Crystal, Symmetry, Method, Result
LiPbMnO4, Imma, r2SCAN+U, "sizes of spin moments (with spin-orbit coupling, Mn) 3.39 μB"
MgFePt2, No. 123, DFT-r2SCAN, "sizes of spin moments (with spin-orbit coupling, Fe) 3.39 μB"
Ca3AcTi4O12, No. 6, r2SCAN+U, "sizes of spin moments (with spin-orbit coupling, Ti) 0.19 μB; net spin moment (with spin-orbit coupling) 1.00 μB per formula unit"
Ni2PdNpO8, Cmmm, r2SCAN+U, "sizes of spin moments (with spin-orbit coupling, Ni) 1.51 μB; sizes of spin moments (with spin-orbit coupling, Pd) 0.17 μB; sizes of spin moments (with spin-orbit coupling, Np) 1.05 μB; net spin moment (with spin-orbit coupling) 5.00 μB per formula unit"
Ca2FeTa2O8, No. 15, r2SCAN+U, "sizes of spin moments (with spin-orbit coupling, Fe) 3.42 μB; net spin moment (with spin-orbit coupling) 4.00 μB per formula unit"
K3Mn2USe6, No. 12, r2SCAN+rVV10, "sizes of spin moments (with spin-orbit coupling, Mn) 4.44 μB; sizes of spin moments (with spin-orbit coupling, U) 1.39 μB; net spin moment (with spin-orbit coupling) 10.94 μB per formula unit"
Pu2Zr2O7, Fd-3m, DFT-r2SCAN, "sizes of spin moments (with spin-orbit coupling, Pu) 4.22 μB; net spin moment (with spin-orbit coupling) 9.72 μB per formula unit"
Ni4Pt5Ag, P4/mmm, DFT-r2SCAN, "sizes of spin moments (with spin-orbit coupling, Ni) 0.97 μB; net spin moment (with spin-orbit coupling) 5.26 μB per formula unit"
LiTlPu2Te4, No. 8, r2SCAN+rVV10, "sizes of spin moments (with spin-orbit coupling, Pu) 4.78 μB; net spin moment (with spin-orbit coupling) 4.87 μB per formula unit"
Rb2Ni2PuS4, No. 12, DFT-r2SCAN, "sizes of spin moments (with spin-orbit coupling, Ni) 1.05 μB; sizes of spin moments (with spin-orbit coupling, Pu) 4.29 μB; sizes of spin moments (with spin-orbit coupling, S) 0.12 μB; net spin moment (with spin-orbit coupling) 1.86 μB per formula unit"
TlNiInF6, No. 149, r2SCAN+U, "sizes of spin moments (with spin-orbit coupling, Ni) 1.75 μB; net spin moment (with spin-orbit coupling) 2.00 μB per formula unit"
cubic Laves phase PuNi2, Fd-3m, DFT-r2SCAN, "sizes of spin moments (with spin-orbit coupling, Pu) 4.40 μB"
Eu2Ir3Ga9, Cmcm, DFT-r2SCAN, "sizes of spin moments (with spin-orbit coupling, Eu) 6.66 μB"
TlTcH2Br8, No. 12, r2SCAN+rVV10, "sizes of spin moments (with spin-orbit coupling, Tc) 1.80 μB"
CsHg2Np3Cl12, No. 12, r2SCAN+U, "sizes of spin moments (with spin-orbit coupling, Hg) 0.14 μB; net spin moment (with spin-orbit coupling) 9.63 μB per formula unit"
K2Ac2RhO7, No. 167, DFT-r2SCAN, "sizes of spin moments (with spin-orbit coupling, Rh) 1.21 μB"